Ba2Ni2ClF7 (space group P21/m) was studied in r2SCAN+U, where its square root of the a-axis mean-square displacement of Ba at 298 K equals 0.104 Å, its rms vibrational amplitude of Ba in the b direction at 298 K equals 0.089 Å, its Ba c-axis RMS displacement at 298 K equals 0.088 Å, its square root of the a-axis mean-square displacement of Ni at 298 K equals 0.084 Å, its rms vibrational amplitude of Ni in the b direction at 298 K equals 0.079 Å and its Ni c-axis RMS displacement at 298 K equals 0.084 Å.